| formula | symmetry | case | method | remark | result | experiment |
|---|---|---|---|---|---|---|
| Y2PdSn6 | Cmmm | - | r²SCAN | - | volume 25 Å³ per atom | - |
| Ta2Se | P4/nmm | - | r²SCAN | - | spin polarisation of the current, negative for the minority spin 0.00 %; lowest plasma frequency of any direction 2.19 eV; highest plasma frequency of any direction 2.99 eV; resistivity times mean free path 21.2 10⁻¹⁶ Ω m²; resistivity times mean free path, along the best axis 18.5 10⁻¹⁶ Ω m²; resistivity times mean free path, along the worst axis 30.1 10⁻¹⁶ Ω m² | - |
| Rb4CaCd3Cl12 | Im-3m | - | r2SCAN+rVV10 | - | electron density of states mass 0.37 m_e; effective density of conduction states at 300 K 5.7e+18 per cm³; distance to the next conduction band 2.16 eV; hole mass 0.91 m_e; hole density of states mass 0.85 m_e; effective density of valence states at 300 K 2e+19 per cm³ | - |
| LiHf2Al9 | P4/mmm | - | r²SCAN | - | interband ε2 (0.5 eV) 60; interband ε2 (0.75 eV) 45; interband ε2 (1 eV) 44; interband ε2 (1.25 eV) 32; interband ε2 (1.5 eV) 29; interband ε2 (2 eV) 29 | - |
| RbSr2Cr2F11 | I4/mmm | - | r2SCAN+U | - | electron density of states mass 4.1 m_e; effective density of conduction states at 300 K 2.1e+20 per cm³; distance to the next conduction band of its spin 0.18 eV; hole mass 26 m_e; hole density of states mass 17 m_e; effective density of valence states at 300 K 1.8e+21 per cm³ | - |
| TaRhCoZn | I-4m2 | under 20 GPa pressure | r²SCAN | - | change in volume -7.090 % | - |
| Sr6Y2Al4O15 | C2 | - | r²SCAN | - | powder d 0.25 pm/V; largest d with pump and harmonic polarised alike 0.56 pm/V; Miller ratio 0.021 pm/V | - |
| SbO(PO4) | P2_12_12_1 | - | r²SCAN | - | elastic constant (C11) 193 GPa; elastic constant (C12) 38.2 GPa; elastic constant (C13) 65.0 GPa; elastic constant (C22) 90.6 GPa; elastic constant (C23) 69.5 GPa; elastic constant (C33) 145 GPa | - |
| IrCuAl2 | P-6m2 | at the lattice parameters of NiCuAl2 | HSE | - | lowest optical phonon at the zone centre (negative if imaginary) 94.40 cm⁻¹ | - |
| Li3Tl3CaI8 | R-3m | - | r2SCAN+rVV10 | - | formation energy -1.2 eV per atom | - |
| Rb2Te3 | Pnma | (011) surface | r2SCAN+rVV10 | - | surface energy 0.2 J/m² | - |
| rock salt rubidium iodide | - | - | DFT-LDA | - | calculated least direct gap 3.74 eV | band gap 6.1 eV (rocksalt) |
| V2CPb | P6_3/mmc | - | PET-OMat-S (machine-learned potential) | - | bulk modulus 110 GPa | - |
| Cu4SiP8 | I4_1/a | neutral Si monovacancy (V(Si)), under silicon-rich conditions | r²SCAN | ends as P on Si's site beside a vacancy of P | change of net moment 0.0 μB | - |
| TiTaMnRu | P4mm | - | r²SCAN | - | states at Fermi level with spin-orbit coupling 0.20 per eV per atom; cohesive energy with spin-orbit coupling 5.82 eV/atom | - |
| Cd5Te4S | R3m | - | r²SCAN | - | density 5.53 g/cm³; energy above competing phases 32 meV/atom; cohesive energy 2.32 eV/atom | - |
| Si7C | P-43m | n-type carriers | HSE06 + spin-orbit coupling | - | highest power factor over relaxation time (with a coefficient of at least 100 microvolt per K, 300 K) 1.9 ×10¹⁰ W/(m K² s); highest power factor over relaxation time (with a coefficient of at least 100 microvolt per K, 600 K) 5.4 ×10¹⁰ W/(m K² s); highest power factor over relaxation time (with a coefficient of at least 100 microvolt per K, 900 K) 25 ×10¹⁰ W/(m K² s) | - |
| Mn3CrSe8 | R-3m | - | HSE | - | calculated band gap 0.0 eV | - |
| Cu2MgSiS4 | I-42m | S monovacancy (V(S)) | r2SCAN with HSE06 band edges | - | zero phonon line (electron capture at charge +2) 1.99 eV; relaxation energy (electron capture at charge +2) 0.42 eV; mean phonon energy (electron capture at charge +2) 35 meV; lower bound on the Huang Rhys factor (electron capture at charge +2) 12.0; classical barrier to nonradiative capture (electron capture at charge +2) 1.48 eV; emission peak if radiative (electron capture at charge +2) 1.57 eV | - |
| MgIn2HfO6 | R3 | - | r²SCAN | - | volume 12 Å³ per atom | - |
| Ba2MgAu4Al3 | P-4m2 | - | r²SCAN | - | interband ε2 (0.5 eV) 76; interband ε2 (0.75 eV) 42; interband ε2 (1 eV) 34; interband ε2 (1.25 eV) 30; interband ε2 (1.5 eV) 26; interband ε2 (2 eV) 16 | - |
| ZnBeGe2N4 | I-4 | Ge monovacancy (V(Ge)), 2d site at (0, 0.5, 0.75) | HSE | further charges may be stable | transition level above valence band (+4/+2) 0.39 eV; transition level below conduction band (+4/+2) 3.43 eV; transition level above valence band (+2/+1) 1.09 eV; transition level below conduction band (+2/+1) 2.73 eV; transition level above valence band (+1/0) 1.78 eV; transition level below conduction band (+1/0) 2.05 eV | - |
| TiRuRhSn | F-43m | - | r²SCAN | - | electrons per atom (filled shells, Ti 3d) 2.7; band centre from the Fermi level (filled shells, Ti 3d) -2.93 eV; electrons per atom (filled shells, Ru 4d) 7.6; band centre from the Fermi level (filled shells, Ru 4d) -2.87 eV; electrons per atom (filled shells, Rh 4d) 8.4; band centre from the Fermi level (filled shells, Rh 4d) -3.48 eV | - |
| Ta2PdS6 | C2/m | native Pd interstitial (Pd(i)) | r2SCAN+rVV10 with HSE06 band edges | further charges may be stable | transition level above valence band (+2/+1) 0.23 eV; transition level below conduction band (+2/+1) 0.07 eV; transition level above valence band (+1/0) 0.29 eV; transition level below conduction band (+1/0) 0.02 eV | - |
| Ge4Te3Se | R3m | - | r2SCAN+rVV10 | - | bulk modulus 38 GPa | - |
| ZrSiO4 | I41/amd | Al on Si's site next to N on O's site | HSE | shallow levels aren't counted | lowest stable charge -2 e | - |
| NbNiRhIr | Pmmm | - | r²SCAN | - | field gradient Vzz (Nb) 2.20 ×10²¹ V/m²; field gradient's asymmetry (Nb) 0.71; quadrupole coupling size (Nb) 17.0 MHz; highest NQR line (Nb) 2.71 MHz; field gradient Vzz (Ni) -0.48 ×10²¹ V/m² | - |
| hexagonal La(OH)3 | P63/m | - | r²SCAN | - | formation energy -2.1 eV per atom | formation enthalpy -1410 kJ/mol (298.15 K) |
| Cs2LiTiCl6 | Immm | - | HSE | - | calculated least direct gap 2.56 eV | - |
| V5RhGa2 | P-4m2 | - | r²SCAN | - | volume 13 Å³ per atom | - |
| vertical CaFI/GeH heterostructure of monolayers | - | - | HSE06 with r2SCAN's spin-orbit shift | - | calculated lower sheet's gap 1.95 eV; calculated upper sheet's gap 5.25 eV | - |
| Ni3GaTe2 | P63/mmc | - | r2SCAN+rVV10 | - | reflectance (450 nm) 49 %; reflectance (550 nm) 45 %; reflectance (633 nm) 43 %; reflectance (650 nm) 41 % | - |